Calculated properties

* CoFeAlO4 (P4122), at 300 K: r2SCAN+U κ_L 19 W m-1 K-1, isotopically pure lattice thermal conductivity 19 W m-1 K-1, phonon thermal conductivity for a grain size of 100 nm 8.1 W m-1 K-1, phonon thermal diffusivity 6.4 mm²/s, isochoric volumetric heat capacity 2.98 MJ/(m³ K), heat-capacity-weighted phonon–phonon linewidth in per cent of frequency 1.3
* rhombohedral ordered CdTe0.25S0.75 (No. 160), absolute temperature 300 K: r2SCAN+rVV10 κ_L 3.7 W m-1 K-1, isotopically pure lattice thermal conductivity 3.8 W m-1 K-1, phonon thermal conductivity for a grain size of 100 nm 2.5 W m-1 K-1, phonon thermal diffusivity 2.6 mm²/s, isochoric volumetric heat capacity 1.43 MJ/(m³ K), heat-capacity-weighted phonon–phonon linewidth in per cent of frequency 1.8